According to r²SCAN, CaCu3Sn4O12 (Im-3) has a vibrational Helmholtz free energy at 50 K of 65 meV atom⁻¹, a vibrational Helmholtz free energy at 100 K of 64 meV atom⁻¹, a vibrational Helmholtz free energy at 200 K of 55 meV atom⁻¹, a vibrational Helmholtz free energy at 298 K of 38 meV atom⁻¹, a vibrational Helmholtz free energy at 600 K of -49 meV atom⁻¹ and a vibrational Helmholtz free energy at 1000 K of -220 meV atom⁻¹. According to r2SCAN+U, Y3FeO6 (Cmc21) has a vibrational Helmholtz free energy at 50 K of 62 meV atom⁻¹, a vibrational Helmholtz free energy at 100 K of 61 meV atom⁻¹, a vibrational Helmholtz free energy at 200 K of 52 meV atom⁻¹, a vibrational Helmholtz free energy at 298 K of 36 meV atom⁻¹, a vibrational Helmholtz free energy at 600 K of -52 meV atom⁻¹ and a vibrational Helmholtz free energy at 1000 K of -224 meV atom⁻¹. At the r²SCAN level, SrLaAl3O7 (Cmm2) shows a vibrational Helmholtz free energy at 50 K of 76 meV atom⁻¹, a vibrational Helmholtz free energy at 100 K of 75 meV atom⁻¹, a vibrational Helmholtz free energy at 200 K of 66 meV atom⁻¹, a vibrational Helmholtz free energy at 298 K of 51 meV atom⁻¹, a vibrational Helmholtz free energy at 600 K of -30 meV atom⁻¹ and a vibrational Helmholtz free energy at 1000 K of -192 meV atom⁻¹. According to r2SCAN+rVV10, C4H10N2O10Zn (C2/c) has a vibrational Helmholtz free energy at 50 K of 191 meV atom⁻¹, a vibrational Helmholtz free energy at 100 K of 189 meV atom⁻¹, a vibrational Helmholtz free energy at 200 K of 182 meV atom⁻¹, a vibrational Helmholtz free energy at 298 K of 172 meV atom⁻¹, a vibrational Helmholtz free energy at 600 K of 118 meV atom⁻¹ and a vibrational Helmholtz free energy at 1000 K of 7 meV atom⁻¹. According to r²SCAN, LiIrF6 (R-3) has a vibrational Helmholtz free energy at 50 K of 55 meV atom⁻¹, a vibrational Helmholtz free energy at 100 K of 53 meV atom⁻¹, a vibrational Helmholtz free energy at 200 K of 40 meV atom⁻¹, a vibrational Helmholtz free energy at 298 K of 18 meV atom⁻¹, a vibrational Helmholtz free energy at 600 K of -85 meV atom⁻¹ and a vibrational Helmholtz free energy at 1000 K of -279 meV atom⁻¹. According to r2SCAN+rVV10, C14H10O6U (C2/m) has a vibrational Helmholtz free energy at 50 K of 190 meV atom⁻¹, a vibrational Helmholtz free energy at 100 K of 188 meV atom⁻¹, a vibrational Helmholtz free energy at 200 K of 182 meV atom⁻¹, a vibrational Helmholtz free energy at 298 K of 172 meV atom⁻¹, a vibrational Helmholtz free energy at 600 K of 120 meV atom⁻¹ and a vibrational Helmholtz free energy at 1000 K of 12 meV atom⁻¹. According to r²SCAN, brownmillerite-type Ca2Al2O5 has a vibrational Helmholtz free energy at 50 K of 75 meV atom⁻¹, a vibrational Helmholtz free energy at 100 K of 74 meV atom⁻¹, a vibrational Helmholtz free energy at 200 K of 68 meV atom⁻¹, a vibrational Helmholtz free energy at 298 K of 55 meV atom⁻¹, a vibrational Helmholtz free energy at 600 K of -19 meV atom⁻¹ and a vibrational Helmholtz free energy at 1000 K of -172 meV atom⁻¹. According to r²SCAN, BiAlTeO6 (P-31c) has a vibrational Helmholtz free energy at 50 K of 73 meV atom⁻¹, a vibrational Helmholtz free energy at 100 K of 72 meV atom⁻¹, a vibrational Helmholtz free energy at 200 K of 63 meV atom⁻¹, a vibrational Helmholtz free energy at 298 K of 48 meV atom⁻¹, a vibrational Helmholtz free energy at 600 K of -33 meV atom⁻¹ and a vibrational Helmholtz free energy at 1000 K of -195 meV atom⁻¹. At the r2SCAN+U level, CaMnO3 (R-3) shows a vibrational Helmholtz free energy at 50 K of 70 meV atom⁻¹, a vibrational Helmholtz free energy at 100 K of 69 meV atom⁻¹, a vibrational Helmholtz free energy at 200 K of 63 meV atom⁻¹, a vibrational Helmholtz free energy at 298 K of 49 meV atom⁻¹, a vibrational Helmholtz free energy at 600 K of -29 meV atom⁻¹ and a vibrational Helmholtz free energy at 1000 K of -187 meV atom⁻¹. At the r²SCAN level, CuAlTeSe (Cc) shows a vibrational Helmholtz free energy at 50 K of 31 meV atom⁻¹, a vibrational Helmholtz free energy at 100 K of 26 meV atom⁻¹, a vibrational Helmholtz free energy at 200 K of 5 meV atom⁻¹, a vibrational Helmholtz free energy at 298 K of -26 meV atom⁻¹, a vibrational Helmholtz free energy at 600 K of -166 meV atom⁻¹ and a vibrational Helmholtz free energy at 1000 K of -410 meV atom⁻¹. At the r2SCAN+rVV10 level, Sn2Se3 (Cc) shows a vibrational Helmholtz free energy at 50 K of 20 meV atom⁻¹, a vibrational Helmholtz free energy at 100 K of 12 meV atom⁻¹, a vibrational Helmholtz free energy at 200 K of -17 meV atom⁻¹, a vibrational Helmholtz free energy at 298 K of -58 meV atom⁻¹, a vibrational Helmholtz free energy at 600 K of -228 meV atom⁻¹ and a vibrational Helmholtz free energy at 1000 K of -513 meV atom⁻¹. According to r2SCAN+rVV10, BPS4 (I222) has a vibrational Helmholtz free energy at 50 K of 64 meV atom⁻¹, a vibrational Helmholtz free energy at 100 K of 61 meV atom⁻¹, a vibrational Helmholtz free energy at 200 K of 48 meV atom⁻¹, a vibrational Helmholtz free energy at 298 K of 28 meV atom⁻¹, a vibrational Helmholtz free energy at 600 K of -69 meV atom⁻¹ and a vibrational Helmholtz free energy at 1000 K of -254 meV atom⁻¹.